First-principles data

Rb3PbMn2Br9 (rubidium lead manganese bromide) [P-3m1]
functional: r2SCAN+U+rVV10
magnitude of ms(Mn) with SOC: 4.50 μB